Simulation summary

| Compound | Space group | Method | Remark | Result |
|---|---|---|---|---|
| In4Al2P3Sb3 | Cm | PET-OMat-S (machine-learned potential) | - | volume of the conventional unit cell 696.0 Å³; number of formula units Z 2 |
| Ti₂Au₂Cd₅ | No. 139 | r²SCAN+rVV10 | - | volume of the conventional unit cell 342.7 Å³; number of atoms in the cell 18; volume per atom 19.04 Å³ |
| rock-salt magnesium sulfide | - | PET-MAD (a learned potential that was trained on r²SCAN), at its own relaxed structure and not DFT's | - | volume of the conventional unit cell 141.2 Å³; number of formula units Z 4; volume per atom 17.65 Å³ |
| LiTb₂Ni₆Al₇Si₂ | No. 65 | DFT (r2SCAN) | - | volume of the conventional unit cell (36 atoms) 533.2 Å³ |
| ScAlW3O12 | P213 | DFT (PBEsol) | - | volume of the conventional unit cell 1196 Å³; number of atoms in the cell 68 |
| NiAu₂Ga₄Ge₂ | No. 164 | DFT (PBEsol) | - | volume of the conventional unit cell 158.6 Å³; number of formula units Z 1 |
| YInHf₂O₇ | No. 5 | DFT (PBEsol) | - | volume of the conventional unit cell (Z = 2) 338.9 Å³ |
| Ba₃B₂ | No. 139 | DFT (r2SCAN) | - | volume of the conventional unit cell (50 atoms) 2042 Å³; volume per atom 40.84 Å³ |
| KHf₄Ta₂Sb₃S₁₈ | No. 12 | DFT (r2SCAN) | - | volume of the conventional unit cell (Z = 2) 1663 Å³; volume per atom 29.69 Å³ |
| Zr8O | Fm-3m | DFT (r2SCAN) | - | volume of the conventional unit cell (Z = 4) 753.1 Å³ |
| Sr₂HfSnO₆ | No. 87 | DFT (r2SCAN) | - | volume of the conventional unit cell (Z = 2) 269.0 Å³ |
| CdCoF4 | Cmmm | vdW-DF-cx | - | volume of the conventional unit cell (12 atoms) 162.7 Å³; volume per atom 13.56 Å³ |
| Fe₂Zn₂OTe₃ | No. 21 | DFT (PBEsol) | - | volume of the conventional unit cell (Z = 2) 337.6 Å³ |
| ScAsO4 | I41/a | DFT (PBEsol) | - | volume of the conventional unit cell 247.1 Å³; number of formula units Z 4; volume per atom 10.30 Å³ |
| VRuRh₃Ir | No. 38 | DFT (r2SCAN) | - | volume of the conventional unit cell 163.3 Å³; number of formula units Z 2 |
| calcium selenogallate | No. 111 | HISS | - | volume of the conventional unit cell 201.8 Å³; number of atoms in the cell 7 |
| MgCrO₂ | No. 13 | r²SCAN+U | - | volume of the conventional unit cell 81.68 Å³; number of atoms in the cell 8 |
| Sc₂InGaN₄ | No. 65 | DFT (PBE) | - | volume of the conventional unit cell 185.0 Å³; number of formula units Z 2 |
| ThRh2Si2 | I4/mmm | DFT (r2SCAN) | - | volume of the conventional unit cell (Z = 2) 170.5 Å³ |
| SnB₂O₄ | No. 60 | hybrid DFT (HSE06) | - | volume of the conventional unit cell (Z = 4) 332.9 Å³ |
| Rb2AgTlF6 | C2/m | PET-OMAD-S (machine-learned potential) | - | volume of the conventional unit cell (20 atoms) 359.3 Å³; volume per atom 17.96 Å³ |
| PtNb₂S₄Se₂ | No. 12 | rVV10 | - | volume of the conventional unit cell (Z = 2) 376.4 Å³ |
| lithium orthotitanate | No. 63 | DFT (r2SCAN) | - | volume of the conventional unit cell 356.0 Å³; number of formula units Z 4 |
| Sr₂ScBiO₆ | No. 14 | SevenNet-0 (machine-learned potential) | - | volume of the conventional unit cell 287.1 Å³; number of atoms in the cell 20; volume per atom 14.36 Å³ |
| PbMn₂O₆ | No. 162 | DFT (r2SCAN) | not the ground state | volume of the conventional unit cell (Z = 1) 96.26 Å³ |
| Ta₆W₅Mo | No. 71 | DFT (r2SCAN) | - | volume of the conventional unit cell 402.4 Å³; number of formula units Z 2 |
| 15R-silicon carbide | No. 160 | MEAM (force field) | - | volume of the conventional unit cell (hexagonal axes, Z = 15) 310.6 Å³; volume per atom 10.35 Å³ |
| Ag2O | Pnma | DFT (PBEsol) | - | volume of the conventional unit cell (12 atoms) 165.8 Å³ |
| Ga₂SbSe | No. 164 | r²SCAN+D4 | - | volume of the conventional unit cell (Z = 2) 215.2 Å³ |
| Rb2TiBr5 | Pmmm | r²SCAN+U+rVV10 | - | volume of the conventional unit cell 284.2 Å³; number of formula units Z 1 |
| zirconium silicate | No. 125 | rigid-ion Morse (force field) | - | volume of the conventional unit cell (12 atoms) 118.4 Å³ |
| ordered Mg₀.₅Cd₀.₅SnO₂ | No. 38 | DFT (PBE) | - | volume of the conventional unit cell (16 atoms) 251.1 Å³; volume per atom 15.69 Å³ |